Computed values

Q: What does r²SCAN give for epsilon-Ni3N?
A: The unit cell volume is 76.80 Å³ and the number of atoms in the cell is 8.

Q: What does r2SCAN+rVV10 give for MoGe3P5 (P-3m1)?
A: The volume of the unit cell is 362.2 Å³ and the number of formula units Z is 2.

Q: What does r2SCAN+rVV10 give for Ag3RuCl6 (silver ruthenium chloride) (C2, monoclinic)?
A: The unit-cell volume is 450.4 Å³, the number of formula units Z is 2 and the volume per atom is 22.52 Å³.

Q: What does PET-OMAD-S (machine-learned potential) give for Pt5Zn3 (Pbam)?
A: The unit cell volume (Z = 2) is 228.0 Å³.

Q: What does PBE give for ScIn3O6 (scandium indium oxide) (Cm, monoclinic)?
A: The unit cell volume (20 atoms) is 268.3 Å³.

Task: estimate the PBEsol result for BeCd2ZnSe4 (beryllium cadmium zinc selenide) (R3m, rhombohedral).
Answer: conventional cell volume (hexagonal axes, Z = 3) 569.3 Å³

Q: What does optB88-vdW give for PtHfSe2Te2 (C2/m, monoclinic)?
A: The cell volume (Z = 2) is 318.3 Å³.

Q: What does SevenNet-0 (machine-learned potential) give for the In-Ag compound In3Ag5 (Pm, monoclinic)?
A: The cell volume is 163.0 Å³, the number of formula units Z is 1 and the volume per atom is 20.37 Å³.

Q: What does r2SCAN+SOC give for the Ti-Co-Ir compound Ti3Co2Ir3 (P-62m, hexagonal)?
A: The unit cell volume (Z = 1) is 109.3 Å³.

Q: What does vdW-DF-C09 give for CdSnMoO6 (cadmium tin molybdenum oxide) (P312, trigonal)?
A: The unit-cell volume is 114.4 Å³ and the number of formula units Z is 1.

Task: estimate the PET-MAD-S 1.6 (machine-learned potential) result for Fr2AgGaF6 (francium silver gallium fluoride) (Fm-3m, cubic).
Answer: cell volume V (Z = 4) 727.4 Å³ and volume per atom 18.18 Å³

Task: estimate the r²SCAN result for the Pd-Zr-Sn compound Pd2ZrSn (Fm-3m, cubic).
Answer: volume of the conventional unit cell 286.6 Å³ and number of atoms in the cell 16